Within r2SCAN meta-GGA, Co2RhAl3 (P4/mmm) is found to have a C11 of 318 GPa, a C12 of 125 GPa, a C13 of 122 GPa, a C33 of 365 GPa, a C44 of 142 GPa and a C66 of 146 GPa.

Within r2SCAN meta-GGA, SrAg4Bi2 (R-3m) (remark: elastically unstable) is found to have a C11 of 97.6 GPa, a C12 of 45.9 GPa, a C13 of 27.3 GPa, a C33 of 69.3 GPa, a C44 of -4.9 GPa and a C14 of 8.1 GPa.

clinoenstatite (MgSiO3) was studied in r2SCAN meta-GGA, where its C11 equals 256 GPa, its C12 equals 83.9 GPa, its C13 equals 76.6 GPa, its C22 equals 185 GPa, its C23 equals 56.2 GPa and its C33 equals 206 GPa.

Within r2SCAN+rVV10, Tl3BSe3 (P2_1/m) is found to have a C46 of 4.3 GPa.

Within r2SCAN+rVV10, Sn2H3CPO3Cl2 (P-1) is found to have a C11 of 46.9 GPa, a C12 of 7.9 GPa, a C13 of 11.8 GPa, a C22 of 23.3 GPa, a C23 of 11.5 GPa and a C33 of 34.3 GPa.

Ba2FeSbSe5 (Pnma) was studied in r2SCAN+rVV10, where its C44 equals 28.3 GPa, its C55 equals 15.2 GPa and its C66 equals 14.7 GPa.

InSn2Br5 (I4/mcm) was studied in r2SCAN+rVV10, where its C11 equals 33.5 GPa, its C12 equals 15.1 GPa, its C13 equals 10.8 GPa, its C33 equals 27.9 GPa, its C44 equals 9.2 GPa and its C66 equals 16.1 GPa.

Ga5As3Te3 (Pmm2) was studied in r2SCAN+rVV10, where its C44 equals 41.6 GPa, its C55 equals 43.7 GPa and its C66 equals 18.9 GPa.

Within r2SCAN meta-GGA, Ba3AuZn (P2_1/m) is found to have a C11 of 25.8 GPa, a C12 of 8.8 GPa, a C13 of 12.3 GPa, a C22 of 33.4 GPa, a C23 of 10.2 GPa and a C33 of 18.2 GPa.

Ta5NbMo6 (Immm) was studied in r2SCAN meta-GGA, where its C11 equals 339 GPa, its C12 equals 160 GPa, its C13 equals 216 GPa, its C22 equals 395 GPa, its C23 equals 161 GPa and its C33 equals 339 GPa.

AgAuCr2Se4 (P-6m2) was studied in r2SCAN meta-GGA, where its C11 equals 88.7 GPa, its C12 equals 29.4 GPa, its C13 equals 47.2 GPa, its C33 equals 238 GPa and its C44 equals 4.0 GPa.

W2Mo5 (C2/m) was studied in r2SCAN meta-GGA, where its C44 equals 118 GPa, its C55 equals 136 GPa, its C66 equals 119 GPa, its C15 equals -24.5 GPa, its C25 equals 0.7 GPa and its C35 equals 24.6 GPa.

Within r2SCAN meta-GGA, NaCaBe2(BO3)2F (Cc) is found to have a C44 of 37.2 GPa, a C55 of 34.5 GPa, a C66 of 86.3 GPa, a C15 of -1.5 GPa, a C25 of 8.4 GPa and a C35 of -0.1 GPa.

Within r2SCAN meta-GGA, CaLa3Ir (P-1) is found to have a C45 of -3.0 GPa, a C46 of -0.7 GPa and a C56 of -1.2 GPa.

Within r2SCAN meta-GGA, Y5BiP6 (C2/m) is found to have a C46 of 19.5 GPa.

Ba8SrAu4 (C2/m) was studied in r2SCAN meta-GGA, where its C11 equals 24.0 GPa, its C12 equals 9.2 GPa, its C13 equals 9.0 GPa, its C22 equals 23.8 GPa, its C23 equals 10.2 GPa and its C33 equals 23.2 GPa.

KCoP3O9 (P-6c2) was studied in r2SCAN+U and HSE06, where its C11 equals 120 GPa, its C12 equals 41.5 GPa, its C13 equals 46.3 GPa, its C33 equals 109 GPa and its C44 equals 30.0 GPa.

Within r2SCAN meta-GGA, TiMo4Cr (C2/m) is found to have a C44 of 83.1 GPa, a C55 of 90.9 GPa, a C66 of 127 GPa, a C15 of -12.8 GPa, a C25 of -15.9 GPa and a C35 of 32.1 GPa.

Within r2SCAN+rVV10, CsHTe (Amm2) is found to have a C44 of 3.3 GPa, a C55 of 6.6 GPa and a C66 of 6.1 GPa.

Within r2SCAN meta-GGA, La2Rh4SnAs3 (P-4m2) is found to have a C11 of 177 GPa, a C12 of 95.3 GPa, a C13 of 130 GPa, a C33 of 172 GPa, a C44 of 59.0 GPa and a C66 of 42.5 GPa.

Y3Zn4Si2 (C2/m) was studied in r2SCAN meta-GGA, where its C11 equals 146 GPa, its C12 equals 64.5 GPa, its C13 equals 25.0 GPa, its C22 equals 166 GPa, its C23 equals 65.1 GPa and its C33 equals 168 GPa.

Ti3Nb2B6 (Cmmm) was studied in r2SCAN meta-GGA, where its C11 equals 554 GPa, its C12 equals 101 GPa, its C13 equals 140 GPa, its C22 equals 513 GPa, its C23 equals 119 GPa and its C33 equals 452 GPa.

MnFe2CuN (P4/mmm) was studied in r2SCAN meta-GGA, where its C11 equals 322 GPa, its C12 equals 144 GPa, its C13 equals 81.2 GPa, its C33 equals 319 GPa, its C44 equals 27.6 GPa and its C66 equals 65.9 GPa.

RePO5 (C2/c) was studied in r2SCAN meta-GGA, where its C11 equals 291 GPa, its C12 equals 72.9 GPa, its C13 equals 32.5 GPa, its C22 equals 92.7 GPa, its C23 equals 30.2 GPa and its C33 equals 114 GPa.

Within r2SCAN meta-GGA, SrNb3O7N (Cm) is found to have a C44 of 51.6 GPa, a C55 of 45.5 GPa, a C66 of 35.3 GPa, a C15 of -1.4 GPa, a C25 of -3.9 GPa and a C35 of -0.8 GPa.

Within r2SCAN meta-GGA, La2MgZn4Al3 (P-4m2) is found to have a C11 of 134 GPa, a C12 of 29.0 GPa, a C13 of 48.6 GPa, a C33 of 111 GPa, a C44 of 54.3 GPa and a C66 of 47.6 GPa.

Within r2SCAN+rVV10, Sr6As3N (P21/c) is found to have a C44 of 25.2 GPa, a C55 of 18.3 GPa, a C66 of 23.6 GPa, a C15 of -1.7 GPa, a C25 of -6.3 GPa and a C35 of 7.8 GPa.

Within r2SCAN+rVV10 and r2SCAN, AgInGa4Te8 (C2) is found to have a C44 of 26.4 GPa, a C55 of 13.3 GPa, a C66 of 26.7 GPa, a C15 of 0.4 GPa, a C25 of 0.1 GPa and a C35 of -0.4 GPa.

C6H8Cu2I2N2 (P-1) was studied in r2SCAN+rVV10, where its C11 equals 21.1 GPa, its C12 equals 11.5 GPa, its C13 equals 10.9 GPa, its C22 equals 31.8 GPa, its C23 equals 13.9 GPa and its C33 equals 32.1 GPa.

C4H8CoO7 (P-1) was studied in r2SCAN+U+rVV10, where its C11 equals 43.6 GPa, its C12 equals 23.7 GPa, its C13 equals 22.7 GPa, its C22 equals 56.2 GPa, its C23 equals 36.6 GPa and its C33 equals 102 GPa.

Within r2SCAN meta-GGA, Y2RhIrSi4 (Amm2) is found to have a C11 of 188 GPa, a C12 of 97.1 GPa, a C13 of 137 GPa, a C22 of 176 GPa, a C23 of 95.8 GPa and a C33 of 231 GPa.

Within r2SCAN meta-GGA, Cu2ZnSnS4 (Pmn21) is found to have a C11 of 123 GPa, a C12 of 57.8 GPa, a C13 of 44.9 GPa, a C22 of 119 GPa, a C23 of 46.3 GPa and a C33 of 151 GPa.